## ScNb3Ru4 [Pmmm]
r2SCAN meta-GGA results
conventional cell volume (Z = 1): 126.9 Å³

## BCY [C2/m]
r2SCAN meta-GGA results
conventional cell volume (Z = 4): 169.7 Å³

## BInN$_{2}$ [P-6m2]
DFT-LDA results
conventional cell volume: 57.39 Å³
number of formula units Z: 1

## TiTaCu4 [Immm]
DFT (PBEsol) results
remark: doubtful: it relaxed to a cell whose proportions differ from the given one's by over 8%
conventional cell volume: 155.9 Å³
number of formula units Z: 2

## Fe$_{8}$GaMgTi$_{2}$ [R3m]
r2SCAN meta-GGA results
conventional cell volume (hexagonal axes): 470.5 Å³
number of formula units Z: 3

## BrClI$_{6}$Rb$_{2}$ [P1]
r2SCAN+rVV10 results
conventional cell volume (10 atoms): 413.9 Å³

## nickel disulfide [P-3m1]
r2SCAN+D3(BJ) results
conventional cell volume (Z = 1): 46.52 Å³
volume per atom: 15.51 Å³

## AgZr [R-3m]
DFT (PBEsol) results
conventional cell volume (hexagonal axes): 115.2 Å³
number of formula units Z: 3
volume per atom: 19.20 Å³

## Ni$_{2}$PdSe$_{4}$ [P-1]
r2SCAN meta-GGA results
conventional cell volume (7 atoms): 128.5 Å³
volume per atom: 18.35 Å³

## Co$_{2}$Ge$_{6}$Ni [P-3m1]
DFT-LDA results
conventional cell volume: 128.9 Å³
number of atoms in the cell: 9
volume per atom: 14.32 Å³

## beryllium silicate [Cc]
HSE06 hybrid DFT results
conventional cell volume: 496.7 Å³
number of formula units Z: 8

## CGaTi$_{3}$ [Pm-3m]
DFT (PBEsol) results
conventional cell volume: 69.82 Å³
number of formula units Z: 1

## AlInS$_{3}$ [Cmc2$_{1}$]
r2SCAN+rVV10 results
conventional cell volume (Z = 4): 418.4 Å³
volume per atom: 20.92 Å³

## AsC$_{2}$MgNb$_{4}$ [P-6m2]
PET-OMAD-S (machine-learned potential) results
conventional cell volume (Z = 1): 119.3 Å³

## LuMn$_{2}$Si$_{2}$ [I4/mmm]
MACE-MPA-0 (machine-learned potential) results
conventional cell volume: 152.0 Å³
number of atoms in the cell: 10

## BiS$_{4}$Sb [P1]
HSE06+D3 results
conventional cell volume: 292.3 Å³
number of formula units Z: 2

## Ag$_{2}$Au$_{3}$In$_{5}$Ni$_{2}$ [Imm2]
PET-OMat-S (machine-learned potential) results
conventional cell volume (Z = 2): 452.8 Å³

## Fe$_{13}$Sn$_{3}$ [Pm-3m]
r2SCAN meta-GGA results
conventional cell volume (Z = 1): 213.6 Å³

## cadmium germanium phosphide [R3m]
PET-OMat-S (machine-learned potential) results
conventional cell volume (hexagonal axes, 12 atoms): 286.4 Å³

## F$_{5}$FePb [C2/c]
r2SCAN+U results
conventional cell volume: 446.9 Å³
number of formula units Z: 4

## NiPd$_{2}$Ti [Cmcm]
r2SCAN meta-GGA results
conventional cell volume (Z = 8): 438.1 Å³

## Ag$_{2}$CaGeS$_{4}$ [I222]
MS0 results
conventional cell volume: 361.9 Å³
number of atoms in the cell: 16
volume per atom: 22.62 Å³

## Au2Al [Fm-3m]
MS2 results
conventional cell volume (12 atoms): 218.3 Å³
volume per atom: 18.19 Å³

## half-Heusler NiSiTi
PET-OMat-S (machine-learned potential) results
conventional cell volume: 173.5 Å³
number of formula units Z: 4
volume per atom: 14.45 Å³

## ordered GaP$_{0.4}$As$_{0.6}$ [I-4m2]
TM results
conventional cell volume (20 atoms): 429.3 Å³
volume per atom: 21.46 Å³

## Ag$_{2}$LiRbTe$_{2}$ [P-3m1]
vdW-DF3-opt2 results
conventional cell volume: 164.5 Å³
number of formula units Z: 1

## InGaP2 [P3m1]
DFT (PBEsol) results
conventional cell volume (4 atoms): 90.79 Å³
volume per atom: 22.70 Å³

## KN$_{2}$Tc [Cmce]
r2SCAN+rVV10 results
conventional cell volume: 569.6 Å³
number of formula units Z: 8

## AgScGeO4 [I-4]
MACE-MPA-0 (machine-learned potential) results
conventional cell volume (14 atoms): 242.6 Å³

## Fe$_{5}$Si$_{2}$Ti [I4$_{1}$/amd]
DFT (PBE) results
conventional cell volume (Z = 4): 358.1 Å³

## vacancy-ordered double perovskite cesium platinum iodide
MS0 results
conventional cell volume (36 atoms): 1592 Å³
volume per atom: 44.23 Å³

## fluorite-type SiO2 [Fm-3m]
DFT-LDA results
conventional cell volume: 92.31 Å³
number of formula units Z: 4
volume per atom: 7.692 Å³